Computed values

Task: estimate the r2SCAN+rVV10 result for CaGe(BF<sub>4</sub>)Cl<sub>3</sub> (space group R-3).
Answer: conventional cell volume (hexagonal axes) 1239 Å³, number of formula units Z 6 and volume per atom 20.65 Å³

Q: What does PBE+D3 give for ordered Bi<sub>2</sub>Se<sub>2.5</sub>Te<sub>0.5</sub> (space group C2/m)?
A: The unit cell volume is 599.5 Å³ and the number of atoms in the cell is 20.

Q: What does MACE-MPA-0 (machine-learned potential) give for Ca<sub>2</sub>HfSnO<sub>6</sub> (space group C2/m)?
A: The unit cell volume is 260.6 Å³ and the number of atoms in the cell is 20.

Task: estimate the PET-OMAD-S (machine-learned potential) result for Au<sub>3</sub>Sn (space group Pmmn).
Answer: unit-cell volume (Z = 2) 147.4 Å³

Task: estimate the HSE06 result for NbTi<sub>3</sub>C<sub>2</sub> (space group Pm).
Answer: volume of the conventional unit cell (Z = 1) 79.45 Å³

Q: What does PET-OMat-S (machine-learned potential) give for Ba<sub>2</sub>SeS<sub>2</sub> (space group C2/m)?
A: The unit-cell volume is 319.6 Å³ and the number of atoms in the cell is 10.

Q: What does r²SCAN give for KOs<sub>2</sub>B<sub>2</sub> (space group I4/mmm)?
A: The unit-cell volume (Z = 2) is 185.4 Å³.

Task: estimate the r²SCAN result for CuAu3 (space group Pm-3m).
Answer: conventional cell volume 64.48 Å³ and number of formula units Z 1

Q: What does PBE+D3(BJ) give for CrN (chromium nitride) (space group I4/mmm)?
A: The unit cell volume is 74.28 Å³ and the number of atoms in the cell is 8.

Q: What does r2SCAN+rVV10 give for L12 ZrIr<sub>3</sub>?
A: The conventional cell volume (4 atoms) is 61.75 Å³.

Q: What does r²SCAN give for SmCuGa<sub>3</sub> (space group I4mm)?
A: The conventional cell volume (Z = 2) is 179.8 Å³.

Task: estimate the rev-vdW-DF2 result for TiSnS<sub>2</sub>Se<sub>2</sub> (space group P-3m1).
Answer: unit cell volume (Z = 2) 271.1 Å³

Q: What does r²SCAN give for KAl2F7 (space group Cmmm)?
A: The unit cell volume is 222.8 Å³ and the number of atoms in the cell is 20.

Q: What does r²SCAN give for CaCuSb (space group P6<sub>3</sub>/mmc)?
A: The volume of the conventional unit cell is 140.2 Å³ and the number of atoms in the cell is 6.

Q: What does r²SCAN give for Ga<sub>4</sub>AlP<sub>4</sub>As (space group I-4m2)?
A: The unit cell volume is 415.9 Å³, the number of atoms in the cell is 20 and the volume per atom is 20.79 Å³.

Q: What does BEEF-vdW give for Zr<sub>3</sub>IrAu<sub>2</sub>Zn<sub>3</sub> (space group P-62m)?
A: The cell volume V is 162.7 Å³ and the number of formula units Z is 1.

Q: What does HSE06 give for K7NaO4 (space group Imm2)?
A: The cell volume is 590.0 Å³ and the number of atoms in the cell is 24.

Q: What does r2SCAN+D3(BJ) give for C30H36Br2N2O4 (space group P-1)?
A: The conventional cell volume (Z = 1) is 681.8 Å³.

Q: What does PBEsol give for Sc<sub>6</sub>Sn<sub>2</sub>C (space group P-3m1)?
A: The unit-cell volume is 180.0 Å³ and the number of atoms in the cell is 9.

Q: What does r2SCAN+rVV10 give for Cs<sub>3</sub>Fe<sub>2</sub>O<sub>4</sub> (space group Immm)?
A: The cell volume (Z = 2) is 424.4 Å³.

Task: estimate the r²SCAN result for ZrNiIr (space group P6<sub>3</sub>/mmc).
Answer: conventional cell volume 89.76 Å³ and number of formula units Z 2

Task: estimate the r²SCAN result for MgTi<sub>3</sub>N<sub>4</sub> (space group Pm-3m).
Answer: unit cell volume 75.76 Å³ and number of atoms in the cell 8

Task: estimate the PBEsol result for CsSi (space group Cmcm).
Answer: volume of the conventional unit cell 290.6 Å³, number of atoms in the cell 8 and volume per atom 36.33 Å³

Task: estimate the r²SCAN result for Cs<sub>2</sub>Ca<sub>2</sub>PAs (space group P4mm).
Answer: volume of the unit cell 216.9 Å³, number of atoms in the cell 6 and volume per atom 36.15 Å³

Task: estimate the revPBE result for half-Heusler titanium cobalt antimonide.
Answer: unit cell volume (12 atoms) 208.0 Å³

Q: What does HSE06 give for Ba2TaGaAs4 (space group I-4)?
A: The unit-cell volume (16 atoms) is 481.1 Å³.

Q: What does BEEF-vdW give for SiC (silicon carbide) (space group Cmmm)?
A: The unit cell volume is 117.7 Å³, the number of formula units Z is 4 and the volume per atom is 14.71 Å³.

Q: What does r2SCAN+rVV10 give for OsBi<sub>4</sub>Br<sub>2</sub> (space group C2/m)?
A: The unit cell volume (Z = 4) is 890.7 Å³.

Task: estimate the PBEsol result for Li2Ba2ZrSeS4 (space group C2/m).
Answer: unit cell volume (Z = 2) 469.9 Å³ and volume per atom 23.49 Å³

Task: estimate the PET-MAD-S 1.6 (machine-learned potential) result for cubic rhenium trioxide (space group Pm-3m).
Answer: volume of the unit cell 52.58 Å³, number of formula units Z 1 and volume per atom 13.14 Å³

Task: estimate the r²SCAN result for orthorhombic barium orthosilicate.
Answer: unit cell volume 447.7 Å³ and number of formula units Z 4

Task: estimate the PBE result for NbW<sub>2</sub>Mo (space group Imm2).
Answer: cell volume 131.4 Å³ and number of atoms in the cell 8